Simulation summary

1. Al₂Ti₆N [I4/mmm, No. 139]: r²SCAN conventional cell volume 271.6 Å³, number of formula units Z 2, volume per atom 15.09 Å³